First-principles data

hexagonal TaMg2ON2 (space group No. 194) was studied in r2SCAN, where its bulk elastic modulus equals 215 GPa.